Calculated properties

With r²SCAN, we obtain for Ni<sub>3</sub>RhPt<sub>2</sub> (P4/mmm, #123) a ρλ product along the least favorable axis of 9.82 ×10⁻¹⁶ Ω m² and a transport spin polarization of 24 %.
With r²SCAN, we obtain for La<sub>2</sub>Pd<sub>3</sub>ZnGa<sub>4</sub> (P-4m2, #115) a ρλ product along the least favorable axis of 24.3 ×10⁻¹⁶ Ω m².
Calculations on Ti<sub>3</sub>Ta<sub>2</sub>Nb<sub>2</sub> (C2/m, #12) with r²SCAN yield a ρλ product along the least favorable axis of 16.6 ×10⁻¹⁶ Ω m².
With r²SCAN, we obtain for Ag<sub>5</sub>ZnAl<sub>2</sub> (Pbam, #55) a ρλ product along the least favorable axis of 14.4 ×10⁻¹⁶ Ω m².
With r²SCAN, we obtain for NbAg<sub>4</sub>Zn<sub>5</sub> (P4/mmm, #123) a ρλ product along the least favorable axis of 14.3 ×10⁻¹⁶ Ω m².
With r²SCAN, we obtain for tetragonal Rh<sub>2</sub>MnSb a ρλ product along the least favorable axis of 23.8 ×10⁻¹⁶ Ω m² and a transport spin polarization of 29 %.
Calculations on YFeBN (P4/nmm, #129) with r²SCAN yield a ρλ product along the least favorable axis of 35.8 ×10⁻¹⁶ Ω m².
Calculations on MgZrAu<sub>2</sub> (P4/mmm, #123) with r²SCAN yield a ρλ product along the least favorable axis of 14.2 ×10⁻¹⁶ Ω m² and a transport spin polarization of 2 %.
Calculations on BaYSe<sub>2</sub> (R-3m, #166) with r²SCAN+rVV10 yield a ρλ product along the least favorable axis of 21.3 ×10⁻¹⁶ Ω m².
Calculations on Mn<sub>3</sub>Be<sub>2</sub>Si<sub>4</sub> (C2/c, #15) with r²SCAN yield a ρλ product along the least favorable axis of 172 ×10⁻¹⁶ Ω m² and a transport spin polarization of -100 %.
With r²SCAN, we obtain for Y<sub>2</sub>GeSi<sub>2</sub> (Immm, #71) a ρλ product along the least favorable axis of 29.9 ×10⁻¹⁶ Ω m².
Calculations on Y<sub>4</sub>Cu<sub>3</sub>Au (Pmm2, #25) with r²SCAN yield a ρλ product along the least favorable axis of 23.3 ×10⁻¹⁶ Ω m².
With r²SCAN, we obtain for Y<sub>2</sub>TaRu<sub>3</sub> (Cmmm, #65) a ρλ product along the least favorable axis of 18.7 ×10⁻¹⁶ Ω m².
Calculations on BaRh<sub>2</sub>P<sub>2</sub> (C2/c, #15) with r²SCAN yield a ρλ product along the least favorable axis of 49.3 ×10⁻¹⁶ Ω m².
With r²SCAN+U, we obtain for CuFe(PO<sub>4</sub>)<sub>2</sub> (P1, #1) a ρλ product along the least favorable axis of 847 ×10⁻¹⁶ Ω m² and a transport spin polarization of 100 %.
With r²SCAN, we obtain for LaCoRuSi<sub>2</sub> (I-4m2, #119) a ρλ product along the least favorable axis of 21.5 ×10⁻¹⁶ Ω m².